Simulation summary

Compound	Space group	Theory	Formation energy per atom [eV atom⁻¹]
Rb₂PtClF₃	Amm2	r²SCAN	-2.14